Computed values

At the PBEsol+DMFT level, PdIr3Ge2 (#187) shows a Sommerfeld coefficient of 6.318 mJ/(mol K²).
According to PBEsol+DMFT, the (110) surface plane of Y2RuNi (#123) (4.7 Å film) has a Sommerfeld coefficient of 7.592 mJ/(mol K²).
According to PBEsol+DMFT, 1T-VSe2 (+3% shear strain between [1-100] and [11-20]) has a Sommerfeld coefficient of 12.120 mJ/(mol K²).
At the PBEsol+DMFT level, LuRu2GeSi (#107) shows a Sommerfeld coefficient of 5.770 mJ/(mol K²).
According to PBEsol+DMFT, Ta2NbS6 (#162) has a Sommerfeld coefficient of 11.961 mJ/(mol K²).
According to PBEsol+DMFT, SrMoPO2 (P4/mmm) (at 4 GPa) has a Sommerfeld coefficient of 4.600 mJ/(mol K²).
According to PBEsol+DMFT, the (110) surface plane of ScIrCoSn (#216) (6.7 Å film) has a Sommerfeld coefficient of 14.360 mJ/(mol K²).
At the PBEsol+DMFT level, IrPdZnGa (#216) shows a Sommerfeld coefficient of 3.696 mJ/(mol K²).
At the PBEsol+DMFT level, the (100) surface plane of Ni2ZrGe2 (#139) (3.8 Å film) shows a Sommerfeld coefficient of 11.405 mJ/(mol K²).
At the PBEsol+DMFT level, PdNi2InSb (#156) (at 7.5 GPa) shows a Sommerfeld coefficient of 7.170 mJ/(mol K²).
According to PBEsol+DMFT, the (110) surface of ZrTi4Co (P4/mmm) (6.3 Å film) has a Sommerfeld coefficient of 28.644 mJ/(mol K²).
At the PBEsol+DMFT level, Ti3AlIr4Co16 (#215) shows a Sommerfeld coefficient of 385.7 mJ/(mol K²).
At the PBEsol+DMFT level, Cr3Si (Fm-3m) (+1.6% uniaxial strain along [001]) shows a Sommerfeld coefficient of 16.852 mJ/(mol K²).
According to PBEsol+DMFT, the (11-20) surface plane of CoAg3Cu2 (#156) (4.1 Å film) has a Sommerfeld coefficient of 30.582 mJ/(mol K²).
According to PBEsol+DMFT, Mg2Rh (I4/mcm) has a Sommerfeld coefficient of 2.412 mJ/(mol K²).
At the PBEsol+DMFT level, ordered ZrHf1.5Ti0.5O (#44) shows a Sommerfeld coefficient of 5.296 mJ/(mol K²).